Within DFT-r2SCAN, HfNiAl₄ (space group Cmcm) is found to have a ħω_p of 3.33 eV, an RMS Fermi velocity of 4.76 ×10⁵ m/s, a resistivity–mean free path product (ρλ) of 23.2 ×10⁻¹⁶ Ω m², a lowest Drude plasma frequency of 3.23 eV, a maximum Drude plasma frequency of 3.40 eV and an electrical resistivity times electron mean free path (ρ·λ) for transport along the best axis of 21.9 ×10⁻¹⁶ Ω m². The (101̄) surface plane of alpha-strontium aluminate was studied in the study of adsorption in HSE06+D4 (starting from r2SCAN's structures) (remark: at this coverage), where its energy of adsorption of hydrogen from D4-corrected HSE06 equals 0.739 eV. ReB4 (space group P63/mmc) was studied in DFT-PBEsol, where its formation energy from the elements equals -0.2 eV atom⁻¹. MgFe₂PdO₆ (space group R3) was studied in DFT-r2SCAN, where its bulk modulus B equals 200 GPa. Within DFT-r2SCAN, Pd₁₅ZnBi₄ (space group P4/mmm) (remark: metallic, and in good metals electrons carry most of the heat) is found to have a Pugh's ratio B/G of 3.70, a compressional wave velocity of 3.99 km s⁻¹, a transverse sound velocity of 1.78 km s⁻¹, an average sound velocity of 2.01 km s⁻¹, a Θ_D of 234 K and a lower limit of lattice thermal conductivity of 0.64 W/mK. BaSrTi2O6 (space group Fm-3m) was studied in B3LYP, where its formation energy from the elements equals -3.4 eV atom⁻¹. AgRu (space group Pm3̄m) was studied in AM05, where its electronic DOS in a window of about ±0.2 eV centered on the Fermi energy equals 1.484 states/eV per atom, its avg. Fermi velocity v_F equals 3.645 10⁵ m/s and its ΔE relative to P4/mmm equals 231.1 meV/atom. CsSnBrF₂ (space group Cm) was studied in r2SCAN+rVV10, where its Sn–F nearest-neighbor distance equals 2.06 Å, its Sn–Br nearest-neighbor distance equals 2.86 Å and its Cs–F nearest-neighbor distance equals 2.90 Å. Within r2SCAN+rVV10, Rb₂TiTeSe₂ (space group C2/m) is found to have a n(Rb 4p) per atom summed over filled states of 6.0, a Rb 4p-band center vs. VBM (occupied states) of -10.52 eV, a n(Ti 3d) per atom summed over filled states of 2.7, a Ti 3d-band center vs. VBM (occupied states) of -1.75 eV, a n(Te 5s) per atom summed over filled states of 1.8 and a Te 5s-band center vs. VBM (occupied states) of -9.33 eV. CdHg2BeS4 (space group Cm) was studied in r2SCAN+rVV10, where its calculated direct band gap equals 0.948 eV. Within r2SCAN+U, MnRhSnO6 (space group P42nm) is found to have a calculated minimum direct energy gap of 0.24 eV and a calculated E_gap with SO coupling of 0.21 eV. Within DFT-r2SCAN, Ti₂Sn (space group P6₃/mmc) is found to have a modulus of elasticity in shear of 67 GPa and a Young's modulus E of 169 GPa. Within isotropic Eliashberg theory in r2SCAN, Sc₃S₄ (space group I4/mmm) is found to have an isotropic Eliashberg T_c (r2SCAN, SOC-corrected where applicable) of 0.0 K. Within r2SCAN + SOC, valence-band holes in Bi₃InSn₂Se₈ (space group C2/m) (remark: The undoped crystal's own electrons and holes change the coefficient by 10 μV/K or more up to 10²⁰ per cm³ at 300 K, up to 10²⁰ at 600 K and up to 10²¹ at 900 K, and the second set's often at heavier doping and lower temperature too. Those values, of which some even have their sign reversed, hang on the gap, and on giving electrons and holes the same relaxation time. r2SCAN usually makes a gap too narrow. HSE06 gives these bands a gap of 0.08 eV) is found to have a thermoelectric power (TEP) at 600 K with doping of 1e+20 per cubic centimetre of 79 μV K⁻¹ and a thermoelectric power (TEP) at 600 K with doping of 1e+21 per cubic centimetre of 94 μV K⁻¹. Within r2SCAN+rVV10, Zn2TeSe (space group R3m) (at 300 K) is found to have a 100 × F_cubic/F_harmonic at classical thermal displacements of 21, a % of heat-carrying phonon scattering from 4ph processes of 17 and an off-diagonal contribution to lattice thermal conductivity in percent of 1. Within r2SCAN+rVV10, a tetragonal CuInS₂ (103)/tetragonal CuGaS₂ (103) heterostructure (remark: not checked against measurements) is found to have a valence-band edge of the film above that of the substrate of 0.05 eV and a conduction-band edge of the film above that of the substrate of -0.89 eV. Within r2SCAN+rVV10, C₂₄H₂₀I₂N₄O₁₀ (space group P1̄) is found to have a mean Bader charge on carbon atoms of 0.26 e, a mean Bader charge on hydrogen atoms of 0.24 e, a mean Bader charge on oxygen atoms of -0.94 e, a mean Bader charge on nitrogen atoms of -0.49 e and a mean Bader charge on iodine atoms of 0.17 e. Within DFT-HSE06, the (110) surface plane of Y₃Co₂Ni (space group P4/mmm) (4.7 Å thick film) is found to have a calculated VBM–CBM gap of 0.0 eV. Within DFT-r2SCAN, titanium trialuminide (TiAl₃) (space group I4/mmm) (at 600 kelvin) is found to have a 100 × F_cubic/F_harmonic at classical thermal displacements of 18 and a % of heat-carrying phonon scattering from 4ph processes of 25. La3RuSn (space group Pm-3m) was studied in vdW-DF-cx, where its atomic volume equals 32 A^3/atom. Within DFT-r2SCAN, BaCaAmSbO₆ (space group C2/c) is found to have a magnitude of the Am spin magnetic moment with spin-orbit coupling of 5.10 μB and a total spin magnetization with SOC of 5.82 μB per formula unit. Ag(Ba) in inverse perovskite Ba₃GeO (space group Pnma) was studied in the study of a defect (r2SCAN+rVV10, against HSE06's band edges), where its E_f(defect) at E_F = (E_V + E_C)/2 for the most favorable chemical potentials equals 0.90 eV. LaPdGeSi₂ (space group I4mm) was studied in DFT-r2SCAN, where its electric field gradient asymmetry η at the germanium nucleus equals 0.00, its absolute value of the nuclear quadrupole coupling constant of germanium equals 18.0 MHz, its highest nuclear quadrupole resonance frequency of germanium equals 3.00 MHz, its EFG tensor eigenvalue V_zz for Si equals 4.32 ×10²¹ V/m² and its electric field gradient asymmetry η at the silicon nucleus equals 0.25. Within DFT-r2SCAN, YSc₂B₆ (space group P6/mmm) (partner: Mg(0001), face: (1 1 0)) is found to have a W_adh with Mg(0001) (DFT, r²SCAN) of 1.82 J/m², a ratio of work of adhesion to work of cohesion for the interface with Mg(0001) (DFT-r2SCAN) of 1.49 and an interface energy γ_int with the (0001) face of magnesium from r²SCAN of 1.46 J/m². Within DFT-r2SCAN, CaV₂Ir₂ (space group I4/mmm) is found to have a lightness in the CIE L*a*b* color space of 75, an a* of -2, a CIE b* of 8 and a CIELAB chroma of 8. Within DFT-r2SCAN, EuAl4 (space group I4/mmm) is found to have a resistivity × MFP, worst axis of 32.9 ×10⁻¹⁶ Ω m² and a spin polarization of the current of -16 %. Hf3CTe (space group Cmcm) was studied in DFT-r2SCAN, where its formation energy from the elements equals -0.8 eV atom⁻¹. Within DFT-r2SCAN, CaIr₂P₂ (space group P3₂21) is found to have a formation energy from the elements of -1.0 eV atom⁻¹. Within HSE06 + SOC, MgS0.4375Te0.5625/CdS0.8125Se0.1875 on InP(001) is found to have a conduction-band edge of the second layer above that of the first layer of -1.477 eV, a valence-band edge of the first layer above that of the second layer of 0.740 eV, a calculated E_g(first layer) of 2.641 eV and a calculated E_g(second layer) of 1.905 eV. GaTeSe₂ (space group P1) was studied in r2SCAN+rVV10, where its E_above_hull equals 104 meV/atom, its energy of cohesion equals 3.08 eV atom⁻¹, its volumetric mass density equals 5.15 g/cc and its heat of formation with spin-orbit effects included equals -0.339 eV atom⁻¹. The V(Zr)–Ta(Hf) center in HZO (HfZrO₄) (space group Pc) (atomically ordered alloy) was studied in DFT-r2SCAN (remark: the host may rearrange around Ta_Hf–v_Zr(0); Ta_Hf–v_Zr can rearrange into a lower defect), where its transition level ε(0/-1) measured from the VBM equals 0.92 eV. Within r2SCAN, from the Fermi surface, Ir₂InB₂ (space group I4/mmm) is found to have a ⟨ω_p⟩ of 3.19 eV.